Task: estimate the DFT-r2SCAN result for Sr2CaAl9 [R-3m].
Answer: principal component of the electric field gradient at the strontium site -0.32 ×10²¹ V/m², asymmetry parameter of the electric field gradient at Sr 0.00, magnitude of the Sr quadrupole coupling constant 2.33 MHz, frequency of the uppermost Sr NQR line 0.388 MHz, principal component of the electric field gradient at the calcium site 0.87 ×10²¹ V/m² and asymmetry parameter of the electric field gradient at Ca 0.00

Task: estimate the r2SCAN+rVV10 result for Rh2Cu3 [#166].
Answer: enthalpy of formation 0.05 eV per atom